Computed values

We ran SCAN on rock-salt VC (Fm-3m) and found that its cell volume is 71.18 Å³ and its number of formula units Z is 4.
We ran PBEsol on Ti3GaC (Cmcm) and found that its volume of the unit cell (20 atoms) is 275.0 Å³ and its volume per atom is 13.75 Å³.
When AlGaGe2S6 (P312) is calculated with HSE06+D3, the cell volume is 206.8 Å³, the number of atoms in the cell is 10 and the volume per atom is 20.68 Å³.
When P2O5 (P2_1/m) is calculated with r²SCAN+rVV10, the cell volume (Z = 2) is 164.6 Å³.
When RbKNaSb (P63mc) is calculated with SOGGA, the unit cell volume (Z = 2) is 306.8 Å³.
When LaWN3 (Pmc21) is calculated with PBEsol, the volume of the conventional unit cell is 126.9 Å³, the number of formula units Z is 2 and the volume per atom is 12.69 Å³.
We ran PBEsol on CuZrF6 (P2/c) and found that its unit-cell volume (16 atoms) is 230.3 Å³ and its volume per atom is 14.39 Å³.
We ran PBEsol on MnAuSb (P4/nmm) (remark: not the ground state) and found that its cell volume V is 121.3 Å³ and its number of formula units Z is 2.
We ran PBE on TlOs2O6 (Fd-3m) and found that its cell volume is 1057 Å³ and its number of formula units Z is 8.
We ran r2SCAN on TiCu3Al (P2_1/m) and found that its unit cell volume is 264.0 Å³ and its number of atoms in the cell is 20.
We ran PBE+D3(BJ) on MoAsI (Pnma) and found that its volume of the unit cell is 265.9 Å³, its number of formula units Z is 4 and its volume per atom is 22.16 Å³.
When NaAlS2 (C2/c) is calculated with r2SCAN, the volume of the conventional unit cell is 352.2 Å³ and the number of formula units Z is 4.
When VNi5 (Cmmm) is calculated with r2SCAN, the unit cell volume (Z = 2) is 128.4 Å³ and the volume per atom is 10.70 Å³.
When HfSi2GeS8 (Cmm2) is calculated with r2SCAN, the volume of the conventional unit cell (Z = 2) is 463.3 Å³.
When Pd5HgSe (P4/mmm) is calculated with r2SCAN, the unit cell volume (7 atoms) is 116.7 Å³.
When Mn9Co8Al18As (C2/m) is calculated with r2SCAN, the cell volume V is 923.0 Å³, the number of atoms in the cell is 72 and the volume per atom is 12.82 Å³.